Computed values

* BiCrWO6 [P42nm]: r²SCAN+U 5d-projected electron count per W site in the occupied bands 3.0, normalized first moment of the occupied W 5d projected density of states about the VBM -5.09 eV, 2p-projected electron count per O site in the occupied bands 4.9, normalized first moment of the occupied O 2p projected density of states about the VBM -3.60 eV
* Ag6Ga8Sn [R-3]: DFT-r2SCAN 4d-projected electron count per Ag site in the occupied bands 9.8, occupied Ag 4d band centre relative to EF -5.22 eV, 4s-projected electron count per Ga site in the occupied bands 1.2, occupied Ga 4s band centre relative to EF -6.23 eV, 4p-projected electron count per Ga site in the occupied bands 2.2, occupied Ga 4p band centre relative to EF -4.05 eV
* IrZn8Ga2 [C2/m]: DFT-r2SCAN 5d-projected electron count per Ir site in the occupied bands 8.5, occupied Ir 5d band centre relative to EF -3.08 eV, 3d-projected electron count per Zn site in the occupied bands 10, occupied Zn 3d band centre relative to EF -7.77 eV, 4s-projected electron count per Ga site in the occupied bands 1.6, occupied Ga 4s band centre relative to EF -6.67 eV
* La5In2Sn2 [Cmce]: DFT-r2SCAN 5p-projected electron count per In site in the occupied bands 2.2, occupied In 5p band centre relative to EF -0.91 eV, 5s-projected electron count per Sn site in the occupied bands 1.3, occupied Sn 5s band centre relative to EF -7.07 eV, 5p-projected electron count per Sn site in the occupied bands 2.9, occupied Sn 5p band centre relative to EF -1.76 eV
* HfTiInC [P-3m1]: DFT-r2SCAN 5d-projected electron count per Hf site in the occupied bands 2.9, 3d-projected electron count per Ti site in the occupied bands 2.8, occupied Ti 3d band centre relative to EF -2.12 eV, 5s-projected electron count per In site in the occupied bands 1.2, occupied In 5s band centre relative to EF -5.39 eV, 5p-projected electron count per In site in the occupied bands 2.3
* C6H18O8P2Zn [C2/c]: r²SCAN+rVV10 3d-projected electron count per Zn site in the occupied bands 9.9, normalized first moment of the occupied Zn 3d projected density of states about the VBM -3.54 eV, 1s-projected electron count per H site in the occupied bands 0.6, normalized first moment of the occupied H 1s projected density of states about the VBM -4.23 eV, 2p-projected electron count per C site in the occupied bands 3.2, normalized first moment of the occupied C 2p projected density of states about the VBM -3.12 eV
* LaCr2Al20 [Fd-3m]: DFT-r2SCAN 5d-projected electron count per La site in the occupied bands 2.8, occupied La 5d band centre relative to EF -3.08 eV, 4f-projected electron count per La site in the occupied bands 0.3, occupied La 4f band centre relative to EF -1.02 eV, 3d-projected electron count per Cr site in the occupied bands 5.6, occupied Cr 3d band centre relative to EF -2.24 eV
* Rb2HgZr3O8 [R3m]: DFT-r2SCAN 2p-projected electron count per O site in the occupied bands 5.0, normalized first moment of the occupied O 2p projected density of states about the VBM -1.81 eV